Calculated properties

[r²SCANh] Ba₂Bi₂O₂Te₃ [C2/m]: cell volume (Z = 2) = 552.2 Å³, volume per atom = 30.68 Å³
[LAK] IrRuO₄ [Cmmm]: unit-cell volume = 131.1 Å³, number of atoms in the cell = 12
[BLYP] NiCuAl₂ [P4/mmm]: conventional cell volume (4 atoms) = 52.64 Å³, volume per atom = 13.16 Å³
[HSE06 hybrid DFT] LuNa₂GaS₄ [I-4]: volume of the unit cell (Z = 2) = 420.0 Å³
[r2SCAN meta-GGA] Hf₃Os₄Sn [P4/mmm]: unit cell volume = 135.5 Å³, number of atoms in the cell = 8
[WC] rock-salt AlSb: cell volume (8 atoms) = 184.8 Å³
[r2SCAN meta-GGA] Ac₃HfAs₅ [P6₃/mcm]: unit cell volume = 472.9 Å³, number of atoms in the cell = 18, volume per atom = 26.27 Å³
[DFT-LDA] ScOs₂Ge₂ [I4/mmm]: unit-cell volume (Z = 2) = 164.0 Å³
[DFT (PBE)] K₃AuSi₄ [Pmmn]: volume of the unit cell (16 atoms) = 478.7 Å³, volume per atom = 29.92 Å³
[HSE06 hybrid DFT] La₂ZrO₂ [I4/mmm]: volume of the unit cell = 262.1 Å³, number of formula units Z = 2, volume per atom = 26.21 Å³
[r²SCAN+U] PbFeF7 [C2/m]: conventional cell volume = 482.4 Å³, number of formula units Z = 4, volume per atom = 13.40 Å³
[SevenNet-l3i5 (machine-learned potential)] YTaO₄ [F222]: unit-cell volume (24 atoms) = 362.1 Å³
[DFT (PBEsol)] V₂MoRu [Fm-3m]: unit cell volume = 216.2 Å³, number of atoms in the cell = 16
[SevenNet-l3i5 (machine-learned potential)] Sc₂CaTiO₆ [R3]: unit cell volume (hexagonal axes, Z = 3) = 364.9 Å³, volume per atom = 12.16 Å³
[DFT (PBEsol)] AlGaPSb [Cc]: unit cell volume = 386.2 Å³, number of formula units Z = 4
[DFT (PBEsol)] TiGeO₄ [I4₁/a]: unit cell volume = 225.3 Å³, number of atoms in the cell = 24, volume per atom = 9.389 Å³